First-principles data

| crystal | space group | functional | remark | result |
|---|---|---|---|---|
| cubic DyCu₄In | F-43m, No. 216 | r2SCAN with spin–orbit coupling | The undoped crystal's own electrons and holes change the coefficient by 10 μV/K or more up to 10²¹ per cm³ at 300 K, up to 10²¹ at 600 K and up to 10²¹ at 900 K, and the second set's often at heavier doping and lower temperature too. Those values hang on the overlap, and on giving electrons and holes the same relaxation time. r2SCAN can close a real gap. In the DFT code and without spin-orbit coupling, HSE06 gives these bands no gap | intrinsic S at 300 K 15 μV K⁻¹; intrinsic S at 600 K 13 μV K⁻¹; intrinsic S at 900 K 10 μV K⁻¹ |
| monoclinic OsPS | P2₁/c, No. 14 | HSE06 with spin–orbit coupling | - | Seebeck coefficient along the maximum-conductivity direction at zero doping and T = 900 K -216 μV K⁻¹; intrinsic thermopower along the second most conductive direction at 900 K 550 μV K⁻¹; zero-doping Seebeck coefficient at 900 K in the third most conductive principal direction -256 μV K⁻¹ |
| trigonal AlGeP | P3m1, No. 156 | r2SCAN with spin–orbit coupling | The undoped crystal's own electrons and holes change the coefficient by 10 μV/K or more up to 10¹⁸ per cm³ at 900 K, and the second set's often at heavier doping and lower temperature too. Those values hang on the gap, and on giving electrons and holes the same relaxation time. r2SCAN usually makes a gap too narrow. HSE06 gives these bands a gap of 1.20 eV | Sa (undoped, 600 K) 130 μV K⁻¹; Sa (undoped, 900 K) 42 μV K⁻¹; intrinsic Seebeck coefficient along the c axis at 600 K -954 μV K⁻¹; intrinsic Seebeck coefficient along the c axis at 900 K -718 μV K⁻¹ |
| orthorhombic SrLaCuTe₂S | Cmcm, No. 63 | r2SCAN with spin–orbit coupling | The undoped crystal's own electrons and holes change the coefficient by 10 μV/K or more up to 10¹⁸ per cm³ at 900 K, and the second set's often at heavier doping and lower temperature too. Those values hang on the gap, and on giving electrons and holes the same relaxation time. r2SCAN usually makes a gap too narrow. HSE06 gives these bands a gap of 1.07 eV | intrinsic S at 600 K -129 μV K⁻¹; intrinsic S at 900 K -131 μV K⁻¹ |
| tetragonal Nb₂NiRuSn₂ | I-42d, No. 122 | r2SCAN with spin–orbit coupling | The undoped crystal's own electrons and holes change the coefficient by 10 μV/K or more up to 10¹⁹ per cm³ at 600 K and up to 10²⁰ at 900 K, and the second set's often at heavier doping and lower temperature too. Those values, of which some even have their sign reversed, hang on the gap, and on giving electrons and holes the same relaxation time. HSE06 gives these bands a gap of 0.58 eV | Sa (undoped, 300 K) 62 μV K⁻¹; Sa (undoped, 600 K) -16 μV K⁻¹; Sa (undoped, 900 K) -63 μV K⁻¹; intrinsic Seebeck coefficient along the c axis at 300 K 177 μV K⁻¹; intrinsic Seebeck coefficient along the c axis at 600 K 73 μV K⁻¹; intrinsic Seebeck coefficient along the c axis at 900 K 7 μV K⁻¹ |
| monoclinic Y₃BiO₃ | C2/m, No. 12 | HSE06 with spin–orbit coupling | - | Seebeck coefficient along the maximum-conductivity direction at zero doping and T = 600 K 634 μV K⁻¹; Seebeck coefficient along the maximum-conductivity direction at zero doping and T = 900 K 452 μV K⁻¹; intrinsic thermopower along the second most conductive direction at 600 K -371 μV K⁻¹; intrinsic thermopower along the second most conductive direction at 900 K -284 μV K⁻¹; zero-doping Seebeck coefficient at 600 K in the third most conductive principal direction -60 μV K⁻¹; zero-doping Seebeck coefficient at 900 K in the third most conductive principal direction -94 μV K⁻¹ |
| rhombohedral Ag₃Bi₃TiS₈ | R-3m, No. 166 | HSE06 with spin–orbit coupling | - | intrinsic S at 600 K 552 μV K⁻¹; intrinsic S at 900 K 423 μV K⁻¹ |
| monoclinic Si₂Te₃S | Cm, No. 8 | r2SCAN with spin–orbit coupling | The undoped crystal's own electrons and holes change the coefficient by 10 μV/K or more up to 10¹⁹ per cm³ at 900 K, and the second set's often at heavier doping and lower temperature too. Those values hang on the gap, and on giving electrons and holes the same relaxation time. r2SCAN usually makes a gap too narrow. HSE06 gives these bands a gap of 1.38 eV | Seebeck coefficient along the maximum-conductivity direction at zero doping and T = 600 K -489 μV K⁻¹; Seebeck coefficient along the maximum-conductivity direction at zero doping and T = 900 K -378 μV K⁻¹; intrinsic thermopower along the second most conductive direction at 600 K -515 μV K⁻¹; intrinsic thermopower along the second most conductive direction at 900 K -368 μV K⁻¹; zero-doping Seebeck coefficient at 600 K in the third most conductive principal direction -129 μV K⁻¹; zero-doping Seebeck coefficient at 900 K in the third most conductive principal direction -116 μV K⁻¹ |
| 2H-MoSe2 | P63/mmc | r2SCAN with spin–orbit coupling | The undoped crystal's own electrons and holes change the coefficient by 10 μV/K or more up to 10¹⁸ per cm³ at 900 K, and the second set's often at heavier doping and lower temperature too. Those values hang on the gap, and on giving electrons and holes the same relaxation time. r2SCAN usually makes a gap too narrow. HSE06 gives these bands a gap of 1.46 eV | Sa (undoped, 600 K) -121 μV K⁻¹; Sa (undoped, 900 K) -31 μV K⁻¹ |
| rhombohedral Bi₂MgSe₄ | R-3m, No. 166 | HSE06 with spin–orbit coupling | - | Sa (undoped, 300 K) -485 μV K⁻¹; Sa (undoped, 600 K) -275 μV K⁻¹; Sa (undoped, 900 K) -191 μV K⁻¹; intrinsic Seebeck coefficient along the c axis at 300 K 218 μV K⁻¹; intrinsic Seebeck coefficient along the c axis at 600 K 173 μV K⁻¹; intrinsic Seebeck coefficient along the c axis at 900 K 165 μV K⁻¹ |
| Ge2SeS | P21/m | HSE06 with spin–orbit coupling | - | intrinsic S at 900 K -362 μV K⁻¹ |
| orthorhombic Ca₂Si | - | HSE06 with spin–orbit coupling | - | Sa (undoped, 600 K) 390 μV K⁻¹; Sa (undoped, 900 K) 226 μV K⁻¹; intrinsic Sbb(600 K) -636 μV K⁻¹; intrinsic Sbb(900 K) -465 μV K⁻¹; intrinsic Seebeck coefficient along the c axis at 600 K -335 μV K⁻¹; intrinsic Seebeck coefficient along the c axis at 900 K -302 μV K⁻¹ |
| tetradymite (Bi₂Te₂S) | R-3m, No. 166 | HSE06 with spin–orbit coupling | - | intrinsic S at 300 K -184 μV K⁻¹ |
| KC3O4N3 | C2/m | HSE06 with spin–orbit coupling | - | intrinsic S at 900 K 132 μV K⁻¹ |
| CoAsS | Pca21 | r2SCAN with spin–orbit coupling | The undoped crystal's own electrons and holes change the coefficient by 10 μV/K or more up to 10¹⁸ per cm³ at 900 K, and the second set's often at heavier doping and lower temperature too. Those values hang on the gap, and on giving electrons and holes the same relaxation time. r2SCAN usually makes a gap too narrow. HSE06 gives these bands a gap of 1.73 eV | intrinsic S at 600 K 420 μV K⁻¹; intrinsic S at 900 K 131 μV K⁻¹ |
| CuNbO3 | P21/c | HSE06 with spin–orbit coupling | - | Seebeck coefficient along the maximum-conductivity direction at zero doping and T = 900 K -521 μV K⁻¹; intrinsic thermopower along the second most conductive direction at 900 K -908 μV K⁻¹; zero-doping Seebeck coefficient at 900 K in the third most conductive principal direction -869 μV K⁻¹ |
| trigonal WMo₂Te₆ | P3m1, No. 156 | r2SCAN with spin–orbit coupling | The undoped crystal's own electrons and holes change the coefficient by 10 μV/K or more up to 10¹⁸ per cm³ at 600 K and up to 10¹⁹ at 900 K, and the second set's often at heavier doping and lower temperature too. Those values hang on the gap, and on giving electrons and holes the same relaxation time. r2SCAN usually makes a gap too narrow. HSE06 gives these bands a gap of 0.87 eV | intrinsic S at 600 K 19 μV K⁻¹ |
| tetragonal HoBi₂O₄Cl | P4/mmm, No. 123 | r2SCAN with spin–orbit coupling | - | intrinsic S at 900 K -622 μV K⁻¹ |
| monoclinic Cu₂GeO₃ | Cc, No. 9 | r2SCAN with spin–orbit coupling | The undoped crystal's own electrons and holes change the coefficient by 10 μV/K or more up to 10¹⁸ per cm³ at 300 K, up to 10²⁰ at 600 K and up to 10²¹ at 900 K, and the second set's often at heavier doping and lower temperature too. Those values, of which some even have their sign reversed, hang on the gap, and on giving electrons and holes the same relaxation time. r2SCAN usually makes a gap too narrow. HSE06 gives these bands a gap of 1.53 eV | Seebeck coefficient along the maximum-conductivity direction at zero doping and T = 300 K -349 μV K⁻¹; Seebeck coefficient along the maximum-conductivity direction at zero doping and T = 600 K -223 μV K⁻¹; Seebeck coefficient along the maximum-conductivity direction at zero doping and T = 900 K -188 μV K⁻¹; intrinsic thermopower along the second most conductive direction at 300 K -588 μV K⁻¹; intrinsic thermopower along the second most conductive direction at 600 K -328 μV K⁻¹; intrinsic thermopower along the second most conductive direction at 900 K -245 μV K⁻¹ |
| trigonal TmH₃ | - | HSE06 | - | intrinsic S at 300 K 26 μV K⁻¹; intrinsic S at 600 K 20 μV K⁻¹; intrinsic S at 900 K 17 μV K⁻¹ |
| Bi2CuScS5 | Cmc21 | r2SCAN with spin–orbit coupling | The undoped crystal's own electrons and holes change the coefficient by 10 μV/K or more up to 10¹⁸ per cm³ at 600 K and up to 10¹⁹ at 900 K, and the second set's often at heavier doping and lower temperature too. Those values, of which some even have their sign reversed, hang on the gap, and on giving electrons and holes the same relaxation time. r2SCAN usually makes a gap too narrow | Sa (undoped, 600 K) 48 μV K⁻¹; Sa (undoped, 900 K) 30 μV K⁻¹; intrinsic Sbb(600 K) -810 μV K⁻¹; intrinsic Sbb(900 K) -582 μV K⁻¹; intrinsic Seebeck coefficient along the c axis at 600 K -284 μV K⁻¹; intrinsic Seebeck coefficient along the c axis at 900 K -232 μV K⁻¹ |
| monoclinic Cu₂CdGeSeS₃ | Cm, No. 8 | r2SCAN with spin–orbit coupling | The undoped crystal's own electrons and holes change the coefficient by 10 μV/K or more up to 10¹⁸ per cm³ at 600 K and up to 10¹⁹ at 900 K, and the second set's often at heavier doping and lower temperature too. Those values, of which some even have their sign reversed, hang on the gap, and on giving electrons and holes the same relaxation time. r2SCAN usually makes a gap too narrow. HSE06 gives these bands a gap of 1.40 eV | Seebeck coefficient along the maximum-conductivity direction at zero doping and T = 600 K -356 μV K⁻¹; Seebeck coefficient along the maximum-conductivity direction at zero doping and T = 900 K -236 μV K⁻¹; intrinsic thermopower along the second most conductive direction at 600 K -303 μV K⁻¹; intrinsic thermopower along the second most conductive direction at 900 K -188 μV K⁻¹; zero-doping Seebeck coefficient at 600 K in the third most conductive principal direction -355 μV K⁻¹; zero-doping Seebeck coefficient at 900 K in the third most conductive principal direction -223 μV K⁻¹ |
| orthorhombic LiSr₂Ge₃ | Fmmm, No. 69 | HSE06 with spin–orbit coupling | - | intrinsic S at 300 K -4 μV K⁻¹; intrinsic S at 600 K -13 μV K⁻¹; intrinsic S at 900 K -22 μV K⁻¹ |
| monoclinic Sr₃Al₂As₄ | C2/c, No. 15 | r2SCAN with spin–orbit coupling | - | intrinsic S at 900 K 206 μV K⁻¹ |
| trigonal MgBe₂P₂ | P-3m1, No. 164 | HSE06 with spin–orbit coupling | - | Sa (undoped, 900 K) -84 μV K⁻¹; intrinsic Seebeck coefficient along the c axis at 600 K -835 μV K⁻¹; intrinsic Seebeck coefficient along the c axis at 900 K -592 μV K⁻¹ |
| tetragonal In₂AsP | I-42d, No. 122 | HSE06 with spin–orbit coupling | - | intrinsic S at 600 K -552 μV K⁻¹; intrinsic S at 900 K -350 μV K⁻¹ |
| CaRh2Si2 | I4/mmm | HSE06 with spin–orbit coupling | - | Sa (undoped, 300 K) 1 μV K⁻¹; Sa (undoped, 600 K) 1 μV K⁻¹; Sa (undoped, 900 K) 2 μV K⁻¹; intrinsic Seebeck coefficient along the c axis at 300 K 1 μV K⁻¹; intrinsic Seebeck coefficient along the c axis at 600 K 2 μV K⁻¹; intrinsic Seebeck coefficient along the c axis at 900 K 3 μV K⁻¹ |
| monoclinic MgIn₂Te₂Se₂ | C2, No. 5 | r2SCAN with spin–orbit coupling | - | intrinsic S at 900 K -394 μV K⁻¹ |
| tetragonal ZrCuSiP | P4/nmm, No. 129 | r2SCAN with spin–orbit coupling | The undoped crystal's own electrons and holes change the coefficient by 10 μV/K or more up to 10²¹ per cm³ at 300 K, up to 10²¹ at 600 K and up to 10²¹ at 900 K, and the second set's often at heavier doping and lower temperature too. Those values, of which some even have their sign reversed, hang on the overlap, and on giving electrons and holes the same relaxation time. r2SCAN can close a real gap. HSE06 gives these bands no gap | intrinsic S at 300 K -7 μV K⁻¹; intrinsic S at 600 K -14 μV K⁻¹; intrinsic S at 900 K -16 μV K⁻¹ |
| half-Heusler YAuPb | - | HSE06 with spin–orbit coupling | - | intrinsic S at 300 K -31 μV K⁻¹; intrinsic S at 600 K -40 μV K⁻¹; intrinsic S at 900 K -46 μV K⁻¹ |
| tetragonal MgZrPt₂Sb₂ | I-42d, No. 122 | HSE06 with spin–orbit coupling | - | intrinsic S at 300 K -35 μV K⁻¹; intrinsic S at 600 K 43 μV K⁻¹; intrinsic S at 900 K 97 μV K⁻¹ |
| Ba2CaIn2As4 | C2/m | r2SCAN with spin–orbit coupling | The undoped crystal's own electrons and holes change the coefficient by 10 μV/K or more up to 10¹⁹ per cm³ at 600 K and up to 10¹⁹ at 900 K, and the second set's often at heavier doping and lower temperature too. Those values, of which some even have their sign reversed, hang on the gap, and on giving electrons and holes the same relaxation time. r2SCAN usually makes a gap too narrow. HSE06 gives these bands a gap of 0.76 eV | zero-doping Seebeck coefficient at 300 K in the third most conductive principal direction -218 μV K⁻¹; zero-doping Seebeck coefficient at 600 K in the third most conductive principal direction -182 μV K⁻¹; zero-doping Seebeck coefficient at 900 K in the third most conductive principal direction -160 μV K⁻¹ |